trigonal CsGeSbI6 (P312) by MACE-MPA-0 (machine-learned potential) -> cell volume V 473.2 Å³, number of formula units Z 1
trigonal Mn2PN3 (P31) by r2SCAN+rVV10 -> cell volume V 203.4 Å³, number of atoms in the cell 18
A15 V3Ga (Pm-3n) by PET-OMat-S (machine-learned potential) -> cell volume V 109.7 Å³, number of formula units Z 2, volume per atom 13.71 Å³
cubic TlCl (Pm-3m) by RPBE -> cell volume V (Z = 1) 66.18 Å³
trigonal Co7Ge2Si2 (P3m1) by DFT-LDA -> cell volume V 122.0 Å³, number of atoms in the cell 11
orthorhombic ordered Ge0.375Si0.625 (Fmm2) by DFT (r2SCAN) -> cell volume V 672.1 Å³, number of atoms in the cell 32, volume per atom 21.00 Å³
cubic Y4PSe3 (Pm-3m) by SevenNet-l3i5 (machine-learned potential) -> cell volume V (8 atoms) 190.3 Å³, volume per atom 23.79 Å³
GdAgOSe (P4/nmm) by DFT (r2SCAN) -> cell volume V (8 atoms) 149.0 Å³
AgAuSn (I4mm) by PET-OMat-S (machine-learned potential) -> cell volume V (6 atoms) 123.6 Å³
Na2LiRhH6 (P-3m1) by DFT-LDA -> cell volume V 108.4 Å³, number of atoms in the cell 10
hexagonal AlGe3N5 (P63/mmc) by DFT (r2SCAN) -> cell volume V 219.6 Å³, number of formula units Z 2
rhombohedral KNa2Au3BiSb (R3m) by r2SCANh -> cell volume V (hexagonal axes) 644.1 Å³, number of formula units Z 3
triclinic La4Bi2O9 (P1) by DFT (r2SCAN) -> cell volume V 298.5 Å³, number of formula units Z 1
hexagonal ScZrN (P-6m2) by DFT (r2SCAN) -> cell volume V 95.52 Å³, number of atoms in the cell 6
TiIrGe (P-6m2) by DFT (r2SCAN) -> cell volume V 44.89 Å³, number of formula units Z 1, volume per atom 14.96 Å³
orthorhombic KTlSeS (Ima2) by PET-OMAD-S (machine-learned potential) -> cell volume V 431.9 Å³, number of formula units Z 4